Calculated properties

At the DFT-r2SCAN level, CsPbNpO₆ (cesium lead neptunium oxide) (Imma) shows a computed least direct gap with spin-orbit coupling of 0.90 eV. According to r²SCAN with HSE06 band edges, v_Bi in Ba₂LaBiO₆ (barium lanthanum bismuth oxide) (C2/m) (at the chemical potential limit most favorable to the defect) has a formation energy with Fermi level at valence band top (charge -5) of 17.66 eV. At the r²SCAN+rVV10 level, As₂Cs₃LuS₈ (P-1) shows an electrons per atom (filled shells, Cs 5p) of 6.0, a band centre from the valence band top (filled shells, Cs 5p) of -7.42 eV, an electrons per atom (filled shells, Lu 5d) of 1.8, an electrons per atom (filled shells, Lu 4f) of 14, a band centre from the valence band top (filled shells, Lu 4f) of -3.98 eV and an electrons per atom (filled shells, As 4s) of 1.4. According to DFT-r2SCAN, Y₁₁Pt₄Zn₉ intermetallic (Cmmm) has a resistivity times mean free path along worst axis of 36.4 ×10⁻¹⁶ Ω m². According to DFT-r2SCAN, Ba3AuZn (P21/m) has a nearest neighbours (Zn–Zn) of 2.51 Å, a nearest neighbours (Ba–Au) of 3.36 Å and a nearest neighbours (Ba–Zn) of 3.44 Å. According to PET-MAD-S 1.6 (machine-learned potential), Ti₃TaCd₂C₂ (titanium tantalum cadmium carbide) (P3m1) has a bulk modulus of 132 GPa. According to DFT-r2SCAN, ThCo₃ intermetallic (Cmcm) has a density of 10.52 g/cm³, an energy above competing phases of 161 meV/atom, a cohesive energy of 4.97 eV/atom and a states at Fermi level of 0.73 per eV per atom. At the r²SCAN+rVV10 with HSE06 band edges level, a film of lanthanum borate (101) on t-HfO₂(001) shows a valence offset (film less substrate) of 0.76 eV and a conduction offset (film less substrate) of 1.19 eV. According to DFT-r2SCAN, Pd₂In₂Sn intermetallic (Pmmn) (remark: metallic, and in good metals electrons carry most of the heat) has a bulk over shear modulus of 3.06, a longitudinal sound speed of 3.96 km/s, a transverse sound speed of 1.89 km/s, a mean sound speed of 2.12 km/s, a Debye temperature of 231 K and a minimum lattice thermal conductivity of 0.58 W/(m K). According to HSE06+BSE, AlTaO₄ (aluminum tantalum oxide) (F-43m) has a binding energy of the lowest direct exciton of 2.189 eV, an energy of the lowest bright exciton of 4.511 eV and a refractive index at 589 nm with excitons of 1.636. According to DFT-r2SCAN, MoCo2B4 (Immm) has a plasma frequency of 3.93 eV, a rms Fermi velocity of 4.31 ×10⁵ m/s, a resistivity times mean free path of 14.6 ×10⁻¹⁶ Ω m², a lowest plasma frequency of 3.31 eV, a highest plasma frequency of 4.54 eV and a resistivity times mean free path along best axis of 11.4 ×10⁻¹⁶ Ω m². At the DFT-HSE06 level, Al₂S₃ (aluminum sulfide) (I4₁/amd) shows a density of 2.69 g/cm³ and an energy above competing phases of -66 meV/atom. Experiment gives Al2S3 (wurtzite) a density of 2550 kg/m³. According to r²SCAN with HSE06 band edges, Hᵢ in Ba₂C₂F₃O₆Y (Pbcn) (at the chemical potential limit most favorable to the defect) has a formation energy with Fermi level in mid gap of 1.92 eV. At the DFT-PBEsol level, Y₅Ag intermetallic (P4/mmm) shows a density of states within about 0.2 eV of the Fermi level of 1.442 states/eV per atom. At the DFT-r2SCAN level, Sb3AsTe6 (R3m) shows a shear modulus of 15 GPa and a Young's modulus of 36 GPa. At the r²SCAN+rVV10 level, H₆KN₂S (C2/c) shows a states at the Fermi level of 0.00 per eV per atom. At the r²SCAN+rVV10 level, F₆GeHg₃O₂ (P-3m1) shows a computed band gap of 2.36 eV. According to DFT-r2SCAN, Fe₅Ga₃ intermetallic (Cmmm) has an energy of formation of -0.09 eV/atom. At the DFT-PBEsol level, rock salt PbSe (Fm-3m) ([001], [110] shear strain component = +3.6%) (remark: without LO-TO splitting) shows a top optical phonon of 59 cm-1. Experimentally, unstrained PbSe (Fm-3m) has a zone-centre TO phonon of 44 cm⁻¹ (300 K). According to DFT-r2SCAN, neutral Si_C (site 4 of 6) in C₆Ge₅Si₃ (P1) (28-atom host supercell) has a mean outward shift of the defect site's first shell of neighbours of 0.256 Å and a largest shift of a host atom of 0.416 Å. According to DFT-HSE06, double perovskite O₆SbSr₂Y (at 8 gigapascals) has a computed band gap of 6.24 eV. According to r²SCAN+rVV10 with HSE06 band edges, a film of rhodium(001) on titanium dioxide (101) (rutile type) has an electron barrier of 1.02 eV. As measured, Rh on TiO2 (rutile) has a Schottky barrier for electrons of 0 eV (n-type, in hydrogen atmosphere). At the DFT-r2SCAN level, TaMnB3 (Cmcm) shows a states at the Fermi level per eV per atom of its element (Ta 5d) of 0.40, a states at the Fermi level per eV per atom of its element (Mn 3d) of 0.68 and a states at the Fermi level per eV per atom of its element (B 2p) of 0.065. At the rVV10 level, HfS₃Se₃Zr₂ (P3m1) (remark: without LO-TO splitting) shows a top optical phonon of 310 cm-1.